First-principles data

Ti2Nb2CoAl7 (Imm2) by DFT (PBEsol) (remark: another spin order may be lower) -> total spin moment per formula unit 0.64 μB
Os2WMo2Cl15 (R32) by r2SCAN+U+rVV10 (remark: the magnetic order is undecided) -> total spin moment per formula unit 3.0 μB